crystal; symmetry; method; result
Li2ZnCdIn2Se6; P1; DFT-PBEsol; "cell volume 305.9 Å³; number of formula units Z 1"
Ge1 Se1 Te3 Ti1; Cmc2₁, #36; r²SCAN+D3(BJ); "cell volume V 655.9 Å³; number of atoms in the cell 24"
Al1 Mg1 Y2; Fm3̄m, #225; PET-OMAD-S (machine-learned potential); "unit cell volume 387.6 Å³; number of atoms in the cell 16"
ordered CoAl₀.₅Ga₁.₅; Pn3̄m, #224; BEEF-vdW; unit-cell volume (12 atoms) 183.8 Å³